{"compound": "BiGa2S4 (101)", "space_group": "No. 126", "system": "a half-occupied layer of S termination above a half-occupied layer of Ga, a half-occupied layer of S, S, Ga, S and Bi, from the bulk band edges", "method": "r2SCAN meta-GGA", "surface electron affinity χ [eV]": 3.69}
{"compound": "LiSr2Al(CN2)4", "space_group": "C2/c", "system": "(11-1) surface, ending in 2 Sr over N, from the bulk band edges", "method": "r2SCAN meta-GGA", "surface electron affinity χ [eV]": 1.09}
{"compound": "Na6MnO4 (11-20)", "space_group": "No. 186", "system": "Na (out of NaO) termination above O (out of NaO) and Na, from the bulk band edges", "method": "r2SCAN+U", "surface electron affinity χ [eV]": 0.85}
{"compound": "LaY15O24 (001)", "space_group": "No. 5", "system": "YO3 termination above 2 Y, from the bulk band edges", "method": "r2SCAN meta-GGA", "surface electron affinity χ [eV]": 0.71}
{"compound": "SnC2O4 (10-1)", "space_group": "No. 15", "system": "O termination above O and C, from the bulk band edges", "method": "r2SCAN+rVV10", "surface electron affinity χ [eV]": 4.27}
{"compound": "BaCa2(CO3)2F2", "space_group": "Cmcm", "system": "(110) surface, ending in O over C, from the bulk band edges", "method": "HSE06 hybrid DFT", "surface electron affinity χ [eV]": 0.18}
{"compound": "CH5B9Br5Cs (101)", "space_group": "No. 129", "system": "H termination above H, from the bulk band edges", "method": "r2SCAN+rVV10", "surface electron affinity χ [eV]": 2.62}
{"compound": "InGaSSe (110)", "space_group": "No. 31", "system": "t_film = 11.8 Å", "method": "DFT (PBEsol)", "remark": "doubtful: the cells may differ in a second way, such as a distortion that only some of them made, so their differences needn't come from the stated change", "surface electron affinity χ [eV]": 3.92}
{"compound": "GdBiO4 (021)", "space_group": "No. 15", "system": "a half-occupied layer of O termination above O, a half-occupied layer of O and O, from the bulk band edges", "method": "HSE06 hybrid DFT", "surface electron affinity χ [eV]": 5.17}
{"compound": "α-BaHf(PO4)2 (101)", "system": "O termination above O and 2 O, from the bulk band edges", "method": "HSE06 hybrid DFT", "surface electron affinity χ [eV]": 1.83}
{"compound": "Cu2ZnSiTe3S (110)", "space_group": "No. 8", "system": "a half-occupied layer of Zn termination above Te, from the bulk band edges", "method": "HSE06 hybrid DFT", "surface electron affinity χ [eV]": 4.13}
{"compound": "ThGeO4", "space_group": "I41/a", "system": "(110) surface, ending in 2 O over ThGe, from the bulk band edges", "method": "HSE06 hybrid DFT", "surface electron affinity χ [eV]": 1.90}
{"compound": "PuCl3", "system": "sheet", "method": "r2SCAN meta-GGA", "electron affinity χ [eV]": 5.49}
{"compound": "CuInTeS (110)", "space_group": "No. 9", "system": "Te termination above In, from the bulk band edges", "method": "HSE06 hybrid DFT", "surface electron affinity χ [eV]": 4.17}
{"compound": "ordered CuTe0.5S1.5 (110)", "space_group": "No. 9", "system": "S termination above Te and CuS, from the bulk band edges", "method": "r2SCAN meta-GGA", "surface electron affinity χ [eV]": 4.26}
{"compound": "calcium ferrite-type CaAl2O4 (001)", "system": "O termination above CaO, from the bulk band edges", "method": "r2SCAN meta-GGA", "surface electron affinity χ [eV]": 1.45}
{"compound": "ZnInCrS4 (110)", "space_group": "No. 74", "system": "a half-occupied layer of Zn termination above S, from the bulk band edges", "method": "r2SCAN meta-GGA", "surface electron affinity χ [eV]": 4.59}
{"compound": "ordered AlAs0.5P0.5 (001)", "space_group": "No. 122", "system": "a half-occupied layer of Al termination above AsP, from the bulk band edges", "method": "r2SCAN meta-GGA", "surface electron affinity χ [eV]": 3.81}
{"compound": "VSiO3 (110)", "space_group": "No. 15", "system": "O termination above V, from the bulk band edges", "method": "HSE06 hybrid DFT", "surface electron affinity χ [eV]": 1.40}
{"compound": "Cs2H2SiP4O14 (001)", "space_group": "No. 2", "system": "O termination above Cs, from the bulk band edges", "method": "HSE06 hybrid DFT", "surface electron affinity χ [eV]": 0.59}
{"compound": "HfSn4SSe9", "space_group": "No. 8", "system": "sheet, number of layers: 1", "method": "rev-vdW-DF2", "remark": "doubtful", "surface electron affinity χ [eV]": 5.64}
{"compound": "TiTaO4 (010)", "space_group": "No. 13", "system": "t_film = 5.6 Å", "method": "r2SCAN meta-GGA", "surface electron affinity χ [eV]": 3.89}
{"compound": "Ge2TeSe", "space_group": "R-3m", "system": "(0001) surface, ending in half a plane of Ge over Se, from the bulk band edges", "method": "HSE06 hybrid DFT", "surface electron affinity χ [eV]": 3.80}
{"compound": "Ca4GeSe5 (100)", "space_group": "No. 79", "system": "GeSe termination above CaSe, from the bulk band edges", "method": "r2SCAN+rVV10", "surface electron affinity χ [eV]": 2.84}
{"compound": "La2AgF8 (110)", "space_group": "No. 12", "system": "F termination above LaF, from the bulk band edges", "method": "r2SCAN meta-GGA", "surface electron affinity χ [eV]": 6.05}
{"compound": "BaCaSi", "space_group": "Pnma", "system": "(001) surface, ending in Ba over Si, from the bulk band edges", "method": "r2SCAN meta-GGA", "surface electron affinity χ [eV]": 1.71}
{"compound": "Ca3Ga2N4 (101)", "space_group": "No. 15", "system": "Ga termination above N, from the bulk band edges", "method": "HSE06 hybrid DFT", "surface electron affinity χ [eV]": 0.34}
{"compound": "AuSc3O6 (110)", "space_group": "No. 2", "system": "O termination above O and O, from the bulk band edges", "method": "HSE06 hybrid DFT", "surface electron affinity χ [eV]": 3.96}
{"compound": "Mg2InTaO6 (11-20)", "space_group": "No. 146", "system": "O termination above 2 O, from the bulk band edges", "method": "r2SCAN meta-GGA", "surface electron affinity χ [eV]": 2.80}
{"compound": "NiO2", "system": "sheet, 180°-twisted bilayer, O-on-Ni stacking", "method": "HISS", "electron affinity χ [eV]": 6.89}
{"compound": "CaZnSi (11-20)", "space_group": "No. 194", "system": "t_film = 4.2 Å", "method": "HSE06 hybrid DFT", "remark": "doubtful: this k-mesh is coarse for a metal", "surface electron affinity χ [eV]": 2.83}
{"compound": "Sr2NbMoO6 (100)", "space_group": "No. 12", "system": "2 O termination above NbMo, from the bulk band edges", "method": "HSE06 hybrid DFT", "surface electron affinity χ [eV]": 2.52}